First-principles data

MgInSbTe (R3m) | r2SCAN+rVV10 | ΔH_f -0.6 eV per atom
triclinic K2ZnN4H8 (P-1, #2), (100) slab, 3 H (out of 4 H) termination above a half layer of N, N, H (out of 4 H) and Zn, from the bulk band edges | r2SCAN | surface ionization energy 4.4 eV